First-principles data

* Ta2GeSi3 (space group P4mm): DFT (PBEsol) unit-cell volume 88.58 Å³, number of atoms in the cell 6
* cubic Be4IrTl (space group No. 216): r2SCAN meta-GGA unit-cell volume (24 atoms) 266.8 Å³, volume per atom 11.11 Å³
* Ba3In4O9 (space group R-3): MACE-MPA-0 (machine-learned potential) unit-cell volume (hexagonal axes) 772.3 Å³, number of atoms in the cell 48
* CuAu-I ordered InGaAs2 (space group No. 115): PET-MAD-S 1.6 (machine-learned potential) unit-cell volume (4 atoms) 102.3 Å³, volume per atom 25.57 Å³
* Ca2Ag3In2 (space group C2/m): DFT (PBEsol) unit-cell volume 324.6 Å³, number of atoms in the cell 14
* PrB6 (space group Pm-3m): r2SCAN meta-GGA (remark: not the ground state) unit-cell volume (7 atoms) 71.03 Å³, volume per atom 10.15 Å³
* trigonal Ti3SbGa2N2 (space group No. 156): r2SCAN+SOC unit-cell volume (8 atoms) 124.9 Å³
* Zr2Pd3Cu (space group P4mm): r2SCAN meta-GGA unit-cell volume 100.5 Å³, number of formula units Z 1, volume per atom 16.75 Å³
* rhombohedral LiVF6 (space group No. 146): r2SCAN+U+rVV10 unit-cell volume (hexagonal axes) 291.6 Å³, number of atoms in the cell 24
* tetragonal Ca4Al2N (space group No. 141): r2SCAN meta-GGA unit-cell volume (28 atoms) 669.2 Å³
* cubic AlS (space group No. 225): r2SCAN-L unit-cell volume (Z = 4) 136.6 Å³, volume per atom 17.08 Å³
* YHfIr2 (space group P4/mmm): PET-OMAD-S (machine-learned potential) unit-cell volume 72.98 Å³, number of atoms in the cell 4
* tetragonal UNiSn2 (space group No. 129): DFT (PBEsol) (remark: not the ground state) unit-cell volume 163.8 Å³, number of atoms in the cell 8
* monoclinic AgHgPS4 (space group No. 7): PET-OMAD-S+D3(BJ) (machine-learned potential) unit-cell volume (14 atoms) 280.0 Å³
* tetragonal Ca3Mg2Al (space group No. 123): PET-MAD-S 1.6 (machine-learned potential) unit-cell volume 177.6 Å³, number of formula units Z 1
* orthorhombic SnSi4C5 (space group No. 44): PET-OMAD-S (machine-learned potential) unit-cell volume (20 atoms) 226.0 Å³